First-principles data

rhombohedral In3AlP4 (indium aluminum phosphide) [R3m] | optB88-vdW | cell volume V (hexagonal axes): 603.4 Å³ | number of atoms in the cell: 24
cubic NbP (niobium phosphide) [Fm-3m] | DFT-PBEsol | volume of the conventional unit cell: 126.5 Å³ | number of atoms in the cell: 8
orthorhombic Sr-Pb-Sn compound SrPbSn [Cmcm] | r2SCAN+rVV10 | cell volume: 377.3 Å³ | number of atoms in the cell: 12 | volume per atom: 31.44 Å³
trigonal BaSnCO [P3m1] | DFT-PBE | volume of the conventional unit cell: 87.92 Å³ | number of atoms in the cell: 4
tetragonal CaNiZnGe2 (calcium nickel zinc germanide) [I-4m2] | DFT (r2SCAN) | unit-cell volume: 173.3 Å³ | number of formula units Z: 2
monoclinic PbTi2O5 (lead titanium oxide) [C2] | optPBE-vdW | unit cell volume: 612.1 Å³ | number of atoms in the cell: 48
tetragonal NaCuTe (sodium copper telluride) [P4/nmm] | PET-OMat-S (machine-learned potential) | volume of the conventional unit cell (6 atoms): 137.6 Å³
hexagonal Ba-Fe-Al compound BaFe2Al9 [P6/mmm] | DFT (r2SCAN) | cell volume (Z = 1): 217.0 Å³